Computed values

Crystal  Symmetry  Case  Method  Result
rhombohedral BaLaTe2  R-3m  tellurium-site phosphorus (PTe), 1 in 14  vdW-DF  density of states within about 0.4 eV of the Fermi energy 0.742 states/eV per atom
rhombohedral Cd5Be3Se4Te4  R3m  -  MACE-MPA-0 (machine-learned potential)  lowest Γ-point phonon frequency excluding acoustic modes (imaginary reported as negative) 14.03 cm⁻¹
Co2Cu5Ni5  C2/m  -0.75% biaxial strain in the (001) plane  PBEsol  net spin moment 0.45 μ_B/atom
tetragonal NiCoCrO4  P41  -  HSE06  calculated smallest valence-to-conduction band separation at the same k-point 3.23 eV
triclinic Sr2WN3  P-1  -  r2SCAN  vibrational Helmholtz energy A_vib at 50 K 56 meV per atom; vibrational Helmholtz energy A_vib at 100 K 53 meV per atom; vibrational Helmholtz energy A_vib at 200 K 39 meV per atom; vibrational Helmholtz energy A_vib at 298 K 16 meV per atom; vibrational Helmholtz energy A_vib at 600 K -92 meV per atom; vibrational Helmholtz energy A_vib at 1000 K -291 meV per atom
orthorhombic Ga2BPAs2  Imm2  +3% biaxial strain in the (001) plane, other dimensions held  LDA  calculated energy band gap 0.32 eV
monoclinic Pb3Bi2O8  C2/m  -  r2SCAN  me* along b 0.51 m0; effective electron mass at 13° to the [10−1] direction 0.57 m0; effective electron mass at 26° to the [101] direction 1.3 m0
Li (111) (Im-3m)/CuAl2 (110) (I4/mcm) junction  -  -  r2SCAN+rVV10  ideal work of separation (W_sep) 2.10 J m-2; shortest film–substrate distance 2.53 Å; Φ(Li) − Φ(CuAl2) -1.55 eV